{"formula": "Ca3InO", "sg": "Pm-3m", "xc": "LAK", "unit cell volume (Z = 1) [Å³]": 118.8}
{"formula": "In₂SiTe", "sg": "I4̄2d", "xc": "hybrid DFT (HSE06)", "cell volume V (Z = 4) [Å³]": 510.6, "volume per atom [Å³]": 31.91}
{"formula": "SrScCoRuAg", "sg": "P1", "xc": "DFT (r2SCAN)", "volume of the conventional unit cell (80 atoms) [Å³]": 1721}
{"formula": "CaIn2BiP", "sg": "P63mc", "xc": "SevenNet-0 (machine-learned potential)", "volume of the conventional unit cell [Å³]": 303.6, "number of formula units Z": 2}
{"formula": "Pb₃Tl₄P₄S₁₅", "sg": "P1", "xc": "DFT (r2SCAN)", "unit cell volume (Z = 1) [Å³]": 711.9, "volume per atom [Å³]": 27.38}
{"formula": "InAlO3", "sg": "R3c", "xc": "DFT (r2SCAN)", "volume of the unit cell (hexagonal axes, Z = 6) [Å³]": 305.2, "volume per atom [Å³]": 10.17}
{"formula": "BeU₄Si₃", "sg": "Pmm2", "xc": "DFT (r2SCAN)", "conventional cell volume (Z = 1) [Å³]": 143.7}
{"formula": "PZT 50/50", "sg": "P4/mmm", "xc": "DFT-PBE", "unit cell volume [Å³]": 136.4, "number of atoms in the cell": 10}
{"formula": "HfPbCl₆", "sg": "P3̄1c", "xc": "r2SCAN+rVV10", "unit cell volume [Å³]": 445.6, "number of atoms in the cell": 16}
{"formula": "face-centered cubic neodymium", "xc": "DFT (r2SCAN)", "unit cell volume [Å³]": 142.0, "number of atoms in the cell": 4, "volume per atom [Å³]": 35.49}
{"formula": "MnTl₂NaO₃", "sg": "P4₂/mnm", "xc": "PBE+U", "cell volume V (Z = 4) [Å³]": 527.5}
{"formula": "TaAl5", "sg": "P4/mmm", "xc": "DFT-PBEsol", "unit cell volume [Å³]": 97.20, "number of atoms in the cell": 6}
{"formula": "N", "sg": "P42/mnm", "xc": "r2SCAN+D3(BJ)", "remark": "doubtful: two programs disagree under rVV10", "cell volume V (4 atoms) [Å³]": 84.41}
{"formula": "InGa₃P₃As", "sg": "P1", "xc": "DFT-PBEsol", "unit-cell volume [Å³]": 175.8, "number of formula units Z": 1, "volume per atom [Å³]": 21.97}
{"formula": "CsHf2ZrTiN5", "sg": "R3m", "xc": "r2SCAN+rVV10", "cell volume V (hexagonal axes, Z = 3) [Å³]": 398.1}
{"formula": "AgMgSrNa", "sg": "P4/nmm", "xc": "DFT (r2SCAN)", "unit cell volume [Å³]": 248.9, "number of atoms in the cell": 8}
{"formula": "Sn₂Au₂Cs₃", "sg": "P4̄2m", "xc": "DFT-PBE", "cell volume [Å³]": 723.2, "number of atoms in the cell": 14}
{"formula": "Pd2GeSi", "sg": "Pmma", "xc": "DFT (r2SCAN)", "unit-cell volume (8 atoms) [Å³]": 120.1, "volume per atom [Å³]": 15.01}
{"formula": "zirconium germanate", "sg": "I4̄m2", "xc": "DFT (LDA)", "cell volume V (Z = 2) [Å³]": 145.8, "volume per atom [Å³]": 12.15}
{"formula": "Be₂CaP₂", "sg": "P3̄m1", "xc": "DFT (r2SCAN)", "cell volume V [Å³]": 80.31, "number of atoms in the cell": 5}
{"formula": "Cs6Gd4Hg12Tl", "sg": "Immm", "xc": "PBE+U", "cell volume V [Å³]": 1667, "number of atoms in the cell": 46}
{"formula": "UTe₂Br", "sg": "C2/m", "xc": "r2SCAN+rVV10", "volume of the conventional unit cell (Z = 4) [Å³]": 521.8}
{"formula": "ferroelectric orthorhombic zirconia", "xc": "DFT (LDA)", "remark": "doubtful", "unit cell volume [Å³]": 132.1, "number of formula units Z": 4}
{"formula": "PdAuAg6", "sg": "P4/mmm", "xc": "EAM (force field)", "unit cell volume (Z = 1) [Å³]": 132.7}
{"formula": "lithium hexafluoroniobate", "sg": "Fm3̄m", "xc": "LAK", "unit cell volume [Å³]": 464.6, "number of formula units Z": 4}
{"formula": "rock salt silver chloride", "xc": "hybrid DFT (HSE06)", "cell volume V (8 atoms) [Å³]": 176.2}
{"formula": "Ni9O14", "sg": "C2", "xc": "r2SCAN+U", "unit cell volume [Å³]": 467.8, "number of atoms in the cell": 46}
{"formula": "Mo₄ZrSc", "sg": "F4̄3m", "xc": "PET-MAD-S 1.6 (machine-learned potential)", "unit-cell volume [Å³]": 438.2, "number of formula units Z": 4, "volume per atom [Å³]": 18.26}
{"formula": "Si5As2", "sg": "Cmcm", "xc": "DFT (r2SCAN)", "unit cell volume [Å³]": 613.5, "number of atoms in the cell": 28}
{"formula": "PbUBa₂O₆", "sg": "Fm3̄m", "xc": "hybrid DFT (HSE06)", "cell volume V [Å³]": 716.9, "number of formula units Z": 4, "volume per atom [Å³]": 17.92}
{"formula": "AuCo₂Fe₂Ti", "sg": "Imm2", "xc": "r2SCAN+rVV10", "remark": "doubtful", "unit cell volume [Å³]": 154.8, "number of formula units Z": 2, "volume per atom [Å³]": 12.90}
{"formula": "CuV₃Ta₂", "sg": "P6₃/mmc", "xc": "DFT-PBE", "unit cell volume (12 atoms) [Å³]": 177.7}